Simulation summary

Q: What does vdW-DF-cx give for Ir1 Si3 [#186]?
A: The unit-cell volume (8 atoms) is 123.7 Å³ and the volume per atom is 15.46 Å³.

Task: estimate the r2SCAN+rVV10 result for Br6 K1 Sr1 Tb1 [#163].
Answer: volume of the unit cell 665.1 Å³ and number of atoms in the cell 18

Task: estimate the PET-OMat-S (machine-learned potential) result for Bi1 Ga1 O6 S1 [#149].
Answer: unit cell volume (9 atoms) 104.8 Å³ and volume per atom 11.64 Å³

Task: estimate the PBEsol result for IrNiCuAl3 [P4mm].
Answer: unit cell volume 75.93 Å³ and number of formula units Z 1

Q: What does GFN1-xTB (tight binding) give for Al2Ga2P3As [Cm]?
A: The volume of the unit cell is 352.1 Å³, the number of atoms in the cell is 16 and the volume per atom is 22.01 Å³.

Q: What does rVV10 give for B1 F1 Se1 [#38]?
A: The unit cell volume (6 atoms) is 116.7 Å³ and the volume per atom is 19.45 Å³.

Q: What does r2SCAN+rVV10 give for C1 Hf2 Zr2 [#164]?
A: The unit-cell volume (Z = 1) is 94.98 Å³.

Q: What does HSE06 give for ordered Ta1.5Nb0.5O5 [#8]?
A: The volume of the conventional unit cell is 384.0 Å³ and the number of atoms in the cell is 28.